Electrons in As8Te9 [R-3m] was studied in HSE06+SOC, where its S (300 K, doping 1e+18 cm⁻³) equals -70 μV/K, its S (300 K, doping 1e+19 cm⁻³) equals -77 μV/K and its S (300 K, doping 1e+20 cm⁻³) equals -47 μV/K.
Within r²SCAN+rVV10, AgC2O2 [P21/c] is found to have a shear modulus of 12 GPa and a Young's modulus E of 32 GPa.
Within PBEsol, In2GaAs3 [Immm] is found to have an E_form of -0.04 eV atom⁻¹.
Within r²SCAN+U, RbMgUCl6 [P-31c] is found to have an E_form of -2.22 eV atom⁻¹.
MgSnSe2 [P-3m1] (on the lattice of MgGeSe2) was studied in HSE06, where its calculated VBM–CBM gap equals 0.36 eV.
Within r²SCAN with HSE06 band edges, copper at an interstitial site (Cu_i) in Li2CN2 [I4/mmm] is found to have an ε(+/0) − Ev of 2.72 eV, an Ec − ε(+/0) of 2.17 eV, an ε(0/−) − Ev of 3.47 eV and an Ec − ε(0/−) of 1.43 eV.
Within r2SCAN, UAu2Sn [I4/mmm] is found to have a calculated VBM–CBM gap of 0.00 eV.
Within HSE06, PmHoO2Te [P21/m] (remark: 4f levels left out) is found to have a calculated minimum vertical gap between the valence and conduction bands of 3.08 eV, a calculated SOC-corrected band gap of 2.38 eV and a calculated min. direct gap (incl. SOC) of 2.99 eV.